Computed values

Formula, Symmetry, System, Functional, Remark, Result, expt.
CdAlPSe, R3m, -, PET-OMAD-S (machine-learned potential), without LO-TO splitting, highest phonon wavenumber at q = 0 (without LO–TO splitting) 404 cm⁻¹, -
Eu2AlTiO6, P21/c, -, DFT-HSE06, -, theoretical direct band gap 0.19 eV, -
4H-SiC (000-1) with a BeCo overlayer, -, -, r²SCAN with HSE06 band edges, this method failed its lab check, n-type Schottky barrier height 1.18 eV; p-type Schottky barrier height 1.96 eV, -
Mg4RhIrIn2, P-6m2, -, DFT-r2SCAN, -, density of states at the Fermi energy including spin-orbit interaction 0.47 per eV per atom, -
PdRhF6, R-3, -, DFT-r2SCAN, -, 15 component of the elastic stiffness tensor in Voigt notation -2.2 GPa, -
CsCdPO4 (cesium cadmium phosphate), P21, -, DFT-r2SCAN, signs depend on the cell's orientation, piezoelectric matrix element d34 (strain-charge form) 7.3 pC/N; piezoelectric matrix element d36 (strain-charge form) 3.3 pC/N, -
Al2O3 (aluminum oxide), Pnnm, -, DFT-r2SCAN, -, mean Al Bader volume 3.6 Å^3; mean O Bader volume 19.0 Å^3, -
La2Au4Zn3Al, P-4m2, -, DFT-r2SCAN, -, n(La 5d) per atom summed over filled states 2.3; E_F-referenced center of mass of the occupied La 5d partial DOS -2.39 eV; n(La 4f) per atom summed over filled states 0.2; E_F-referenced center of mass of the occupied La 4f partial DOS -1.84 eV; n(Au 5d) per atom summed over filled states 9.7; E_F-referenced center of mass of the occupied Au 5d partial DOS -5.01 eV, -
SiF4, I-43m, -, r²SCAN+rVV10, -, distance to the convex hull 0.0 meV atom⁻¹; atomisation energy per atom 5.07 eV/atom; crystallographic density D_x 2.40 g cm⁻³, density 2.12 g/cm³ (cubic)
C10H6Br6HgN2, C2/m, -, r²SCAN+rVV10, -, c-axis hole effective mass 0.49 m_e, -
BaTb2S4, Pnma, absolute temperature 600 K, r²SCAN+rVV10, -, median mean free path (MFP) of heat-conducting phonons 21 nm; median phonon group velocity (heat-carrying modes) 2.3 km s⁻¹; median heat-carrier lifetime 8.1 ps, -
B-type dysprosia, -, -, DFT-r2SCAN, -, electron m* at 35° relative to the c axis 0.79 m_e; electron mass parallel to the b-axis 1.3 m_e; m_n* at 35° to the bc-plane normal 1.5 m_e, -
Mo2Ga2C, P63/mmc, "(10-10)-oriented surface, slab: large", RPBE, -, E_ads(C) from RPBE 2.67 eV; E_ads(O) from RPBE -0.64 eV; RPBE adsorption energy difference E_ads(C) − E_ads(O) 3.30 eV, -
ZnNi2O4, I41/a, -, r²SCAN+U, "Some of its fitted couplings may be false, so none of these values can be relied on", Curie temperature T_C 79 K; mean-field transition temperature T_MF 92 K; Weiss temperature θ_W 92 K; spin wave (SW) bandwidth W_SW 72 meV; spin wave stiffness D 174 meV Å²; exchange stiffness A 2.0 pJ/m, -
Fe2CoPd2Ni, P4mm, -, MACE-MPA-0 (machine-learned potential), -, G_H 78.71 GPa; Hill-averaged Young's modulus 205.2 GPa; stiffness matrix element C11 286.5 GPa; stiffness matrix element C12 72.75 GPa; stiffness matrix element C13 150.1 GPa; stiffness matrix element C33 258.8 GPa, -
CsErZnTe3, Cmcm, -, r²SCAN+rVV10, -, Zn–Te nearest-neighbor distance 2.63 Å; Er–Te nearest-neighbor distance 3.04 Å; Cs–Te nearest-neighbor distance 3.81 Å, -